Computed values

When Ba3MnAmS6 (R-3c) is calculated with r²SCAN+rVV10, the sizes of spin moments (with spin-orbit coupling, Mn) is 3.84 μB, the sizes of spin moments (with spin-orbit coupling, Am) is 5.64 μB and the net spin moment (with spin-orbit coupling) is 9.85 μB per formula unit. We ran r²SCAN on Al7AgLa2 (P-4m2, #115) and found that its volume is 21.1 Å³ per atom. When a randomly mixed alloy of CdxMg1−xCN2 (x = 0.633) (R-3m, #166) is calculated with HSE06, the theoretical band gap with spin-orbit coupling is 3.89 eV. We ran r²SCAN on ZnCeSbN (P4/nmm, #129) and found that its electrons per atom (filled shells, Sb 5s) is 1.7, its band centre from the valence band top (filled shells, Sb 5s) is -9.61 eV, its electrons per atom (filled shells, Sb 5p) is 4.2, its band centre from the valence band top (filled shells, Sb 5p) is -2.87 eV, its electrons per atom (filled shells, N 2p) is 3.7 and its band centre from the valence band top (filled shells, N 2p) is -2.99 eV. We ran r²SCAN on ZnCu2Zr (P63/mmc, #194) and found that its elastic constant (C11) is 213 GPa, its elastic constant (C12) is 104 GPa, its elastic constant (C13) is 85.2 GPa, its elastic constant (C33) is 239 GPa and its elastic constant (C44) is 50.0 GPa. When GaRu2Y2 (Immm, #71) is calculated with HSE06, the lowest optical phonon at the zone centre (negative if imaginary) is 101.3 cm⁻¹. We ran r²SCAN on In2Ni9Y (P4/mbm, #127) and found that its bulk modulus is 157 GPa. We ran HSE06+BSE on MoCa2SeO8 (I-4, #82) (strained +1.8% in shear between [110] and [001]) and found that its binding energy of the lowest direct exciton is 2.031 eV, its energy of the lowest bright exciton is 4.373 eV and its refractive index at 589 nm with excitons is 1.978.